First-principles data

* InGa<sub>5</sub>AsP<sub>2</sub>Sb<sub>3</sub> (space group Cm): SevenNet-l3i5 (machine-learned potential) E<sub>form</sub> -0.23 eV per atom
* Zr<sub>2</sub>InN MAX phase: r2SCAN E<sub>form</sub> -1.22 eV per atom
* U3BiN (space group Pm-3m): r2SCAN E<sub>form</sub> -0.57 eV per atom
* TiMo (space group Cmme): PET-MAD-S 1.6 (machine-learned potential) E<sub>form</sub> -0.04 eV per atom